DFT results

formula; space group; case; method; remark; result
C-ended Ti3AlC (111) covered by W (110); -; -; r2SCAN+rVV10; -; "work of separation 5.66 J/m²; work of adhesion (at most twice the metal's surface energy) 5.66 J/m²; contact angle 63 degrees; spacing 1.24 Å"
Pd5Sr2P2; P4/mmm; -; r2SCAN; -; "plasma frequency 3.21 eV; rms Fermi velocity 4.52 ×10⁵ m/s; resistivity times mean free path 24.1 ×10⁻¹⁶ Ω m²; lowest plasma frequency 3.16 eV; highest plasma frequency 3.30 eV; resistivity times mean free path along best axis 23.4 ×10⁻¹⁶ Ω m²"
InIr5Y2B2; P4/mbm; -; r2SCAN; -; "absorption of a small sphere in water (400 to 700 nm) 13 μm²/μm³; absorption of a small sphere in water (700 to 1350 nm) 4.4 μm²/μm³"
MgSe2; P63/mmc; -; r2SCAN+rVV10; -; "nearest neighbours (Se–Se) 2.38 Å; nearest neighbours (Mg–Se) 2.71 Å"
YbOs2Si2; I4/mmm; Ge substituting for Si, 1 in 10; MS-B86bl; -; density of states within about 0.4 eV of the Fermi level 0.465 states/eV per atom
Zr3NaB5; P-3m1; -; a learned potential, on a structure that the potential relaxed and DFT didn't; -; "volume by a learned potential, on a structure that it relaxed and DFT didn't 12.98 Å³ per atom; formation energy by a learned potential, on a structure that it relaxed and DFT didn't -0.825 eV per atom; energy above rivals by a learned potential, on a structure that it relaxed and DFT didn't 74 meV per atom"
VPbOBr4; C2; -; r2SCAN+U+rVV10; -; "energy above hull 20 meV/atom; density 5.67 g/cm³; formation energy with spin-orbit coupling -1.231 eV/atom"
YAu2(SO4)4; C2/m; -; r2SCAN; -; elastic constant (C46) 5.9 GPa
Bi5O10N; P21/c; vacancy on the Bi sublattice, site 4e at 0.3 0.56 0.41; HSE06; -; "transition level above valence band (-1/-3) 1.94 eV; transition level below conduction band (-1/-3) 1.97 eV"
Sr2BaF6; I4/mmm; -; r2SCAN; -; "highest phonon frequency 373 cm-1; highest longitudinal phonon frequency at gamma 373 cm-1; mean phonon frequency 203 cm-1; Debye temperature of the mean phonon frequency 390 K; widest phonon gap 17 cm-1; zero point energy 37.8 meV/atom"
B2 AlRh; Pm-3m; dilute limit of Te doping; r2SCAN; "it replaces Al; with a chemical potential of -2.33 eV for the replaced atom"; heat of solution from its element 2.60 eV
In2ScS4; P-3m1; -; r2SCAN+rVV10; -; magnetic moment 0.00 μB per atom
C13H8ClNO4; Cc; -; HSE06; -; "calculated least direct gap 3.30 eV; calculated band gap with spin-orbit coupling 3.30 eV"
ScPdAgAl; F-43m; -; r2SCAN; -; "absorption of a small sphere in water (400 to 700 nm) 25 μm²/μm³; absorption of a small sphere in water (700 to 1350 nm) 5.4 μm²/μm³"
C9H5N3; P21/c; S on N's site, site 4e at 0.38 0.67 0.72, in equilibrium with the phases into which the crystal would decompose; r2SCAN+rVV10 with HSE06 band edges; -; formation energy with Fermi level in mid gap 1.20 eV
Nb2BN; Cmcm; -; r2SCAN; -; "quadrupole coupling size (N) 0.052 MHz; highest NQR line (N) 0.046 MHz"
AlY6Te5; C2/m; -; r2SCAN+rVV10; -; elastic constant (C46) 19.7 GPa
Zr3IrAu2Zn3; P-62m; 193Ir Mössbauer spectrum; r2SCAN; -; isomer shift against Ir metal (Ir) 0.04 mm/s
InBiO3; Pna21; -; HSE06; doubtful: two programs disagree under PBEsol; longest distance from Bi to its first shell of neighbours 2.930 Å
2H-AuAlO2; P63/mmc; -; r2SCAN; -; volume 11.1 Å³ per atom
V2AlNa3O8; P-3m1; -; r2SCAN; -; "energy above hull 15 meV/atom; cohesive energy 5.37 eV/atom; density 3.21 g/cm³"
MnMo3V4; P4/mmm; -; r2SCAN; -; bulk modulus 178 GPa
In9Cu2Sr3; Immm; -; r2SCAN; -; formation energy -0.37 eV per atom
BiAl2P; I-42d; -; r2SCAN with spin–orbit coupling; -; "valence split off energy 1.17 eV; valence spin splitting 5 meV; valence spin splitting coefficient α 0.21 eV Å; conduction spin splitting 0.00 meV"
GaIrTa; P-62m; -; r2SCAN; -; "superconducting temperature at other mu star (0.10) 2.2 K; superconducting temperature at other mu star (0.16) 0.72 K"
Si4N2O5 glass; -; antisite N on the O site, mean over sites; HSE06; "this method failed its lab check in oxides; a learned potential made the glass; HSE06 spreads holes too much in silica"; effective correlation energy U (charge 0) 1.70 eV
PuMnSrO6; P-31c; -; r2SCAN; -; "electron mass (in the ab plane) 19 m_e; electron mass (along c) 35 m_e"
Ca2SiO4; P21/m; -; r2SCAN; -; elastic constant (C46) -13.0 GPa
Y2CuS2O14Te2; P-1; -; r2SCAN; -; bulk modulus 59 GPa
PtAuF6; P-1; -; r2SCAN; -; magnetic moment 0.12 μB per atom
Re2P; Pnma; -; r2SCAN; -; "field gradient Vzz (P) -4.41 ×10²¹ V/m²; field gradient's asymmetry (P) 0.74"
ZnPd8La3; R3m; -; r2SCAN; -; volume 19.4 Å³ per atom